According to r2SCAN, B$_{4}$P$_{3}$As [Amm2] has a unit cell volume (Z = 2) of 194.2 Å³.

According to r2SCAN, IrRuGe$_{4}$ [P4/mmm] has a unit cell volume of 102.6 Å³, a number of formula units Z of 1 and a volume per atom of 17.11 Å³.

At the r2SCAN level, Ni13Al2Te5 [I4/m] shows a unit cell volume (Z = 4) of 1334 Å³.

According to r2SCAN, ScPtSi [P-62m] has a unit cell volume of 145.8 Å³ and a number of formula units Z of 3.

At the r2SCAN+rVV10 level, Ag$_{2}$HgGeSe$_{2}$S$_{2}$ [C2] shows a unit cell volume of 384.2 Å³ and a number of atoms in the cell of 16.

According to r2SCAN, InGaAlBP$_{4}$ [I-4] has a unit cell volume of 304.3 Å³ and a number of formula units Z of 2.

According to PET-MAD-S 1.6 (machine-learned potential), ordered Hf$_{0.5}$Zr$_{0.5}$Si [P2$_{1}$/m] has a unit cell volume of 138.5 Å³ and a number of atoms in the cell of 8.

At the SevenNet-l3i5 (machine-learned potential) level, HgGa$_{4}$Sb$_{4}$Te [Cm] shows a unit cell volume (Z = 2) of 620.0 Å³.